Calculated properties

r2SCAN+U run on cobalt(II) titanate (CoTiO3) (space group R-3, no. 148) finished: zz component of the Co electric-field-gradient tensor in its principal axis system = 9.23 ×10²¹ V/m², EFG asymmetry (Co) = 0.00, unsigned quadrupole coupling constant (QCC) of Co = 93.7 MHz, highest-frequency Co NQR line = 20.1 MHz, zz component of the Ti electric-field-gradient tensor in its principal axis system = 2.84 ×10²¹ V/m², EFG asymmetry (Ti) = 0.00
r2SCAN run on TlCoPaS3 (space group Cmcm) finished: zz component of the Tl electric-field-gradient tensor in its principal axis system = 3.71 ×10²¹ V/m², EFG asymmetry (Tl) = 0.93, zz component of the Co electric-field-gradient tensor in its principal axis system = 6.10 ×10²¹ V/m², EFG asymmetry (Co) = 0.36, unsigned quadrupole coupling constant (QCC) of Co = 61.9 MHz, highest-frequency Co NQR line = 13.1 MHz
r2SCAN run on NiSc6Te2 (space group P-62m, no. 189) finished: zz component of the Ni electric-field-gradient tensor in its principal axis system = 8.08 ×10²¹ V/m², EFG asymmetry (Ni) = 0.00, unsigned quadrupole coupling constant (QCC) of Ni = 31.6 MHz, highest-frequency Ni NQR line = 15.8 MHz, zz component of the Te electric-field-gradient tensor in its principal axis system = -10.1 ×10²¹ V/m², EFG asymmetry (Te) = 0.00
r2SCAN run on Ir4NiLa2Ge3 (space group P-4m2, no. 115) finished: zz component of the La electric-field-gradient tensor in its principal axis system = 2.18 ×10²¹ V/m², EFG asymmetry (La) = 0.14, unsigned quadrupole coupling constant (QCC) of La = 10.9 MHz, highest-frequency La NQR line = 2.32 MHz, zz component of the Ni electric-field-gradient tensor in its principal axis system = 0.06 ×10²¹ V/m², EFG asymmetry (Ni) = 0.00
r2SCAN run on RbAuS2O8 (space group P-1, no. 2) finished: zz component of the Rb electric-field-gradient tensor in its principal axis system = -1.93 ×10²¹ V/m², EFG asymmetry (Rb) = 0.08, unsigned quadrupole coupling constant (QCC) of Rb = 6.23 MHz, highest-frequency Rb NQR line = 3.12 MHz, zz component of the S electric-field-gradient tensor in its principal axis system = -5.51 ×10²¹ V/m², EFG asymmetry (S) = 0.80
r2SCAN run on Fr2YbF4 (space group I4/mmm) finished: zz component of the Fr electric-field-gradient tensor in its principal axis system = -2.45 ×10²¹ V/m², EFG asymmetry (Fr) = 0.00
r2SCAN run on AlZn4Cu7 (space group P-1, no. 2) finished: zz component of the Al electric-field-gradient tensor in its principal axis system = -0.51 ×10²¹ V/m², EFG asymmetry (Al) = 0.97, unsigned quadrupole coupling constant (QCC) of Al = 1.79 MHz, highest-frequency Al NQR line = 0.477 MHz
r2SCAN run on Cu3Ca2SrBaTlO9 (space group Pm, no. 6) finished: zz component of the Tl electric-field-gradient tensor in its principal axis system = -41.5 ×10²¹ V/m², EFG asymmetry (Tl) = 0.52, zz component of the Ba electric-field-gradient tensor in its principal axis system = -3.48 ×10²¹ V/m², EFG asymmetry (Ba) = 0.08, unsigned quadrupole coupling constant (QCC) of Ba = 19.8 MHz, highest-frequency Ba NQR line = 9.93 MHz
r2SCAN run on Ca6N2Se3 (space group R-3c, no. 167) finished: zz component of the Ca electric-field-gradient tensor in its principal axis system = 4.60 ×10²¹ V/m², EFG asymmetry (Ca) = 0.58, unsigned quadrupole coupling constant (QCC) of Ca = 4.54 MHz, highest-frequency Ca NQR line = 0.939 MHz, zz component of the Se electric-field-gradient tensor in its principal axis system = -2.58 ×10²¹ V/m², EFG asymmetry (Se) = 0.64
r2SCAN+rVV10 run on Sc3SI4Br3 (space group P3m1, no. 156) finished: zz component of the Sc electric-field-gradient tensor in its principal axis system = -0.61 ×10²¹ V/m², EFG asymmetry (Sc) = 0.08, unsigned quadrupole coupling constant (QCC) of Sc = 3.26 MHz, highest-frequency Sc NQR line = 0.699 MHz, zz component of the S electric-field-gradient tensor in its principal axis system = -0.50 ×10²¹ V/m², EFG asymmetry (S) = 0.00
r2SCAN+rVV10 run on Bi3Sr4 (space group I-43d, no. 220) finished: zz component of the Sr electric-field-gradient tensor in its principal axis system = -1.75 ×10²¹ V/m², EFG asymmetry (Sr) = 0.00, unsigned quadrupole coupling constant (QCC) of Sr = 12.9 MHz, highest-frequency Sr NQR line = 2.15 MHz, zz component of the Bi electric-field-gradient tensor in its principal axis system = 11.2 ×10²¹ V/m², EFG asymmetry (Bi) = 0.00
r2SCAN+rVV10 run on NiBr2F8 (space group P-1, no. 2) finished: zz component of the Ni electric-field-gradient tensor in its principal axis system = 5.52 ×10²¹ V/m², EFG asymmetry (Ni) = 0.60, unsigned quadrupole coupling constant (QCC) of Ni = 21.6 MHz, highest-frequency Ni NQR line = 11.4 MHz, zz component of the Br electric-field-gradient tensor in its principal axis system = -158 ×10²¹ V/m², EFG asymmetry (Br) = 0.05
r2SCAN run on Sc2Pt4SnSi (space group Amm2) finished: zz component of the Sn electric-field-gradient tensor in its principal axis system = 13.6 ×10²¹ V/m², EFG asymmetry (Sn) = 0.36, zz component of the Si electric-field-gradient tensor in its principal axis system = -1.93 ×10²¹ V/m², EFG asymmetry (Si) = 0.63
r2SCAN+U run on TlNpO5C (space group P63/mmc, no. 194) finished: zz component of the Tl electric-field-gradient tensor in its principal axis system = 3.87 ×10²¹ V/m², EFG asymmetry (Tl) = 0.04, zz component of the C electric-field-gradient tensor in its principal axis system = 2.80 ×10²¹ V/m², EFG asymmetry (C) = 0.01
r2SCAN run on Co4HoB4 (space group P42/nmc, no. 137) finished: zz component of the Co electric-field-gradient tensor in its principal axis system = -1.92 ×10²¹ V/m², EFG asymmetry (Co) = 0.37, unsigned quadrupole coupling constant (QCC) of Co = 19.5 MHz, highest-frequency Co NQR line = 4.13 MHz, zz component of the B electric-field-gradient tensor in its principal axis system = -0.54 ×10²¹ V/m², EFG asymmetry (B) = 0.44
r2SCAN+U run on ZnPu2F8 (space group C2/m) finished: zz component of the Zn electric-field-gradient tensor in its principal axis system = -6.90 ×10²¹ V/m², EFG asymmetry (Zn) = 0.33, unsigned quadrupole coupling constant (QCC) of Zn = 20.4 MHz, highest-frequency Zn NQR line = 5.99 MHz
r2SCAN+rVV10 run on C14H12INTe (space group P-1) finished: zz component of the N electric-field-gradient tensor in its principal axis system = -2.92 ×10²¹ V/m², EFG asymmetry (N) = 0.74, unsigned quadrupole coupling constant (QCC) of N = 1.44 MHz, highest-frequency N NQR line = 1.35 MHz, zz component of the Te electric-field-gradient tensor in its principal axis system = -94.2 ×10²¹ V/m², EFG asymmetry (Te) = 0.88
r2SCAN run on Th2PtP2 (space group P63/mmc) finished: zz component of the Th electric-field-gradient tensor in its principal axis system = -1.47 ×10²¹ V/m², EFG asymmetry (Th) = 0.00, unsigned quadrupole coupling constant (QCC) of Th = 110 MHz, highest-frequency Th NQR line = 33.1 MHz
r2SCAN run on KCrSe2O8 (space group C2/m, no. 12) finished: zz component of the K electric-field-gradient tensor in its principal axis system = -2.11 ×10²¹ V/m², EFG asymmetry (K) = 0.11, unsigned quadrupole coupling constant (QCC) of K = 3.08 MHz, highest-frequency K NQR line = 1.54 MHz, zz component of the Cr electric-field-gradient tensor in its principal axis system = -1.10 ×10²¹ V/m², EFG asymmetry (Cr) = 0.73
r2SCAN+U run on LiFeAlF6 (space group P42nm) finished: zz component of the Li electric-field-gradient tensor in its principal axis system = -0.071 ×10²¹ V/m², EFG asymmetry (Li) = 0.70, unsigned quadrupole coupling constant (QCC) of Li = 0.069 MHz, highest-frequency Li NQR line = 0.037 MHz, zz component of the Fe electric-field-gradient tensor in its principal axis system = 19.1 ×10²¹ V/m², EFG asymmetry (Fe) = 0.15
r2SCAN run on NbRbCsF6 (space group P-31c, no. 163) finished: zz component of the F electric-field-gradient tensor in its principal axis system = 4.53 ×10²¹ V/m², EFG asymmetry (F) = 0.52
r2SCAN run on Zn3Pd6Sc (space group P21/m, no. 11) finished: zz component of the Sc electric-field-gradient tensor in its principal axis system = 1.00 ×10²¹ V/m², EFG asymmetry (Sc) = 0.47, unsigned quadrupole coupling constant (QCC) of Sc = 5.32 MHz, highest-frequency Sc NQR line = 1.11 MHz
r2SCAN+rVV10 run on AuAgCs2Cl6 (space group I4/mmm, no. 139) finished: zz component of the Cs electric-field-gradient tensor in its principal axis system = 1.94 ×10²¹ V/m², EFG asymmetry (Cs) = 0.00, unsigned quadrupole coupling constant (QCC) of Cs = 0.161 MHz, highest-frequency Cs NQR line = 0.034 MHz, zz component of the Ag electric-field-gradient tensor in its principal axis system = -13.8 ×10²¹ V/m², EFG asymmetry (Ag) = 0.00
r2SCAN run on Sn2IrNi (space group Pnnm, no. 58) finished: zz component of the Ni electric-field-gradient tensor in its principal axis system = -6.10 ×10²¹ V/m², EFG asymmetry (Ni) = 0.10, unsigned quadrupole coupling constant (QCC) of Ni = 23.9 MHz, highest-frequency Ni NQR line = 12.0 MHz, zz component of the Sn electric-field-gradient tensor in its principal axis system = 15.6 ×10²¹ V/m², EFG asymmetry (Sn) = 0.45
r2SCAN+rVV10 run on Cd2Rb3Cl4F3 (space group Imm2, no. 44) finished: zz component of the Cd electric-field-gradient tensor in its principal axis system = 4.28 ×10²¹ V/m², EFG asymmetry (Cd) = 0.58
r2SCAN run on BeNa6S4 (space group P63mc, no. 186) finished: zz component of the Be electric-field-gradient tensor in its principal axis system = -0.024 ×10²¹ V/m², EFG asymmetry (Be) = 0.00, unsigned quadrupole coupling constant (QCC) of Be = 0.030 MHz, highest-frequency Be NQR line = 0.015 MHz
r2SCAN+rVV10 run on BaSrCuSi (space group R3m) finished: zz component of the Si electric-field-gradient tensor in its principal axis system = -0.62 ×10²¹ V/m², EFG asymmetry (Si) = 0.00
r2SCAN+rVV10 run on C18H18N8NiO2 (space group P-1, no. 2) finished: zz component of the Ni electric-field-gradient tensor in its principal axis system = -3.86 ×10²¹ V/m², EFG asymmetry (Ni) = 0.93, unsigned quadrupole coupling constant (QCC) of Ni = 15.1 MHz, highest-frequency Ni NQR line = 8.58 MHz, zz component of the O electric-field-gradient tensor in its principal axis system = -16.2 ×10²¹ V/m², EFG asymmetry (O) = 0.81
r2SCAN run on YTiBO5 (space group C2/c) finished: zz component of the B electric-field-gradient tensor in its principal axis system = 0.11 ×10²¹ V/m², EFG asymmetry (B) = 0.26, unsigned quadrupole coupling constant (QCC) of B = 0.108 MHz, highest-frequency B NQR line = 0.055 MHz
r2SCAN run on SmCdTl (space group P63/mmc) finished: zz component of the Cd electric-field-gradient tensor in its principal axis system = 8.97 ×10²¹ V/m², EFG asymmetry (Cd) = 0.02, zz component of the Tl electric-field-gradient tensor in its principal axis system = 14.2 ×10²¹ V/m², EFG asymmetry (Tl) = 0.03
r2SCAN run on Cu2MgIn2S5 (space group Cm) finished: zz component of the Mg electric-field-gradient tensor in its principal axis system = 0.78 ×10²¹ V/m², EFG asymmetry (Mg) = 0.99, unsigned quadrupole coupling constant (QCC) of Mg = 3.77 MHz, highest-frequency Mg NQR line = 1.00 MHz
r2SCAN+rVV10 run on AgAlTeS (space group Cc) finished: zz component of the Te electric-field-gradient tensor in its principal axis system = -20.4 ×10²¹ V/m², EFG asymmetry (Te) = 0.69, zz component of the S electric-field-gradient tensor in its principal axis system = 4.33 ×10²¹ V/m², EFG asymmetry (S) = 0.86, unsigned quadrupole coupling constant (QCC) of S = 7.26 MHz, highest-frequency S NQR line = 4.06 MHz